DFT results

formula, space group, functional, remark, result
inverse spinel Zn2SnO4, Imma, r2SCAN meta-GGA, -, total spin moment 0.00 μB per formula unit
Tl₂Ca₂Pb₂Mg₃Ge₄Se₁₆, I-42d, HSE06 hybrid DFT, -, magnetic moment 0.00 μB per formula unit
ScNiRhGa intermetallic, F-43m, r2SCAN meta-GGA, -, magnetic moment per formula unit 0.65 μB
α-BaZn₂As₂, -, r2SCAN meta-GGA, -, total magnetic moment 0.00 μB per formula unit
Co3Ge2, P-6m2, DFT (PBE), other calculations of this phase find no net moment, total spin moment per formula unit 1.99 μB
Ba₂Ac₂GeS₃, Pmma, r2SCAN+rVV10, -, net magnetic moment 0.00 μB/formula unit
MgSc7N8, Fm-3m, r2SCAN meta-GGA, -, M_tot 0.00 μB per formula unit
Li7Mn4CoO12, C2, PBE0, not the ground state, magnetic moment 14.00 μB per formula unit
CoGeNS₂, Pc, r2SCAN+rVV10, the magnetic order is undecided, total spin moment per formula unit 0.01 μB
ScZr₂Bi intermetallic, Cmcm, r2SCAN meta-GGA, -, net moment per formula unit 0.00 μB
GdAlO3, Imma, DFT (PBE), -, M_tot 0.00 μB per formula unit
VCo intermetallic, Pm-3m, DFT-LDA, -, net moment 1.61 μB/formula unit
CsCuGeTe3, P4cc, HSE06 hybrid DFT, -, net magnetic moment 0.00 μB/formula unit
Tl2NbV5O16, P-1, r2SCAN meta-GGA, -, total spin moment 0.00 μB per formula unit
HgTeSe2, C2/m, r2SCAN+rVV10, -, total magnetic moment 0.00 μB/formula unit
ZnRhF6, R-3, r2SCAN meta-GGA, the magnetic order is undecided, total magnetic moment 1.00 μB/formula unit
HfSn2O6, Pnnm, DFT (PBEsol), -, net moment 0.00 μB/formula unit
KCoFe₃O₇ (potassium cobalt iron oxide), P3, PBE+U, -, magnetic moment per formula unit 0.00 μB
NaBaV3O9, P-6c2, r2SCAN meta-GGA, -, total spin moment per formula unit 0.00 μB
LaThCo₄ intermetallic, F-43m, DFT (PBEsol), -, magnetic moment 0.00 μB/formula unit
Ca2AgGaTe4, I-42m, r2SCAN+rVV10, -, magnetic moment 0.00 μB/formula unit
Co₈SiGe, P4/m, r2SCAN meta-GGA, another spin order may be lower, magnetic moment 13.06 μB per formula unit
WFe2Pt3, P4/mmm, r2SCAN meta-GGA, other calculations of this phase find no net moment, magnetic moment per formula unit 7.14 μB
cubic CaCoO₃, -, revPBE, doubtful, total magnetic moment 2.45 μB per formula unit
Na₂Ni₂B₁₂O₂₁, C2/c, r2SCAN meta-GGA, -, total spin moment 0.00 μB/formula unit
Fe₅Ni intermetallic, Cmmm, DFT (PBEsol), -, M_tot 11.55 μB per formula unit
Y₄Zn₂As₂O₅, R-3m, r2SCAN meta-GGA, -, total spin moment 0.00 μB/formula unit
Be₂GeSe₄, I-4, r2SCAN+rVV10, -, net moment per formula unit 0.00 μB
NaCu₅S₃ (sodium copper sulfide), P6₃22, r2SCAN meta-GGA, -, magnetic moment per formula unit 0.00 μB
Ag₃BeTe₄ (silver beryllium telluride), I-42m, r2SCAN meta-GGA, -, M_tot 0.00 μB per formula unit
NdCu₄Hg intermetallic, F-43m, DFT (PBEsol), 4f moments left out, total spin moment 0.00 μB per formula unit
Co₂MnGa intermetallic, P4/mmm, r2SCAN meta-GGA, -, total magnetic moment per formula unit 4.43 μB